Co2Rh4Ni5 [P-1, #2]
functional: HISS
remark: another spin order may be lower
net moment: 13.51 μB/formula unit